Computed values

Within r2SCAN, BaTiO₃ (space group Amm2) is found to have a unit cell volume of 131.4 Å³, a number of formula units Z of 2 and a volume per atom of 13.14 Å³.

TaNi15Ge4 (space group P4/mmm) was studied in r2SCAN, where its unit-cell volume equals 224.6 Å³, its number of formula units Z equals 1 and its volume per atom equals 11.23 Å³.

KNdRu₄P₄ (space group P4/mmm) was studied in r2SCAN, where its cell volume (10 atoms) equals 186.0 Å³.

Ba₂Pt₂SnSbGe₄ (space group Amm2) was studied in HSE12s+SOC, where its unit-cell volume equals 465.5 Å³ and its number of atoms in the cell equals 20.

Within MACE-MPA-0 (machine-learned potential), TiMn₂ (space group P6₃/mmc) is found to have a cell volume V (12 atoms) of 152.1 Å³.

Within PBEsol, Mn₂NiZn (space group P4/mmm) is found to have a cell volume of 49.14 Å³, a number of atoms in the cell of 4 and a volume per atom of 12.29 Å³.

Within PBE, hexagonal ZnSe is found to have a conventional cell volume (4 atoms) of 94.50 Å³.

Within r2SCAN, ZrPtAl₅ (space group P4/mmm) is found to have a conventional cell volume (7 atoms) of 120.1 Å³.